Computed values

Ti2CS (space group P63/mmc, No. 194); optB88-vdW; volume of the unit cell (Z = 2) 100.2 Å³; volume per atom 12.52 Å³